formula	space group	method	net magnetic moment per formula unit [μB]
Ag₂Cu₂AsO₆	C2/m	r²SCAN	0.00
La₄IrSbSe₂	I4/mmm	PBE	0.00